Simulation summary

DFT (r2SCAN) run on HfNiPdGa [F-43m] finished: energy above hull (E_hull) = 100 meV/atom, cohesive energy = 5.10 eV per atom, density of states at the Fermi energy = 0.61 per eV per atom, unrenormalised electronic heat capacity coefficient = 5.72 mJ/(mol K²), D_calc = 11.42 g/cc, formation energy with SOC = -0.607 eV per atom
PBEsol+DMFT at 600 K with a fixed double counting run on Ta2AlC MAX phase [P63/mmc] finished: minimum of the magnetic-ion character at the VBM and at the CBM (DMFT, 0 if gapless or if the gap is set by a wide band) = 0.00 %, electronic heat capacity coefficient by DMFT = 3.32 mJ/(mol K²) [expt.: Sommerfeld coefficient 7.08 mJ/(mol K²) (211 MAX phase, low-temperature heat capacity)]
PBEsol+DMFT run on Pt3Pd2Cu [P-3m1] finished: electronic heat capacity coefficient = 21.576 mJ/(mol K²)
DFT (r2SCAN) run on Hf5Co4Zn [P4/mmm] finished: energy above hull (E_hull) = 10 meV/atom, cohesive energy = 5.59 eV per atom, density of states at the Fermi energy = 0.40 per eV per atom, unrenormalised electronic heat capacity coefficient = 9.3 mJ/(mol K²), D_calc = 12.17 g/cc, formation energy with SOC = -0.376 eV per atom